Simulation summary

formula & method & remark & result \\
\hline
a-Nb0.3Cu0.2Ni0.2Ti0.15Zr0.15 & DFT (r2SCAN) & a learned potential made the glass; this method failed its lab check & thermal conductivity κ at 100 K 2.17 W/(m K); thermal conductivity κ at 150 K 3.06 W/(m K); thermal conductivity κ at 200 K 3.90 W/(m K); thermal conductivity κ at 250 K 4.72 W/(m K); thermal conductivity κ at 400 K 7.18 W/(m K); thermal conductivity κ at 500 K 8.86 W/(m K) \\
amorphous tantalum-copper (50 at.% Ta and 50 at.% Cu) & DFT (r2SCAN) & a learned potential made the glass; some cells are partly ordered; this method failed its lab check & thermal conductivity κ at 600 K 10.2 W/(m K) \\
a-W0.58Ni0.28Si0.14 & DFT (r2SCAN) & a learned potential made the glass; this method failed its lab check & thermal conductivity κ at 600 K 9.68 W/(m K) \\